| Formula | Space group | Method | Result |
|---|---|---|---|
| IrB₂ | Pmmn, orthorhombic | DFT-r2SCAN | volume of the unit cell (Z = 2) 57.48 Å³ |
| LaHg2 | P6/mmm | LAK | volume of the unit cell (3 atoms) 87.39 Å³ |
| Co₂F₇ | Cmcm, orthorhombic | r2SCAN+U | volume of the unit cell 455.8 Å³; number of formula units Z 4 |
| In₆GaP₆Sb | R3m, rhombohedral | DFT-PBEsol | volume of the unit cell (hexagonal axes) 1086 Å³; number of formula units Z 3 |
| ZrO₂ | P2₁/m, monoclinic | DFT-r2SCAN | volume of the unit cell (6 atoms) 70.98 Å³; volume per atom 11.83 Å³ |
| Cu₇In | Fm-3m, cubic | r2SCAN+SOC | volume of the unit cell 406.0 Å³; number of formula units Z 4; volume per atom 12.69 Å³ |
| NdOsCl | P-3m1 | vdW-DF-cx | volume of the unit cell (6 atoms) 156.8 Å³ |
| CaCu₂O₄ | Pmna, orthorhombic | DFT-r2SCAN | volume of the unit cell 170.3 Å³; number of formula units Z 2 |
| Pb₂CdI₆ | P-31m, trigonal | PBEsol+D3 | volume of the unit cell 342.7 Å³; number of formula units Z 1; volume per atom 38.08 Å³ |
| BaSr2MgTe4 | Cmmm | DFT-r2SCAN | volume of the unit cell 578.3 Å³; number of atoms in the cell 16; volume per atom 36.14 Å³ |
| CrAuSe₄ | P2/m, monoclinic | DFT-HSE06 | volume of the unit cell (6 atoms) 136.5 Å³ |
| AgAu2Sc6Ga3O15 | Cmc21 | DFT-r2SCAN | volume of the unit cell 1325 Å³; number of formula units Z 4; volume per atom 12.27 Å³ |